Simulation summary

With r²SCAN, we obtain for monoclinic RuYCaSrO$_6$ (space group Pc) a calculated minimum direct band gap of 1.53 eV.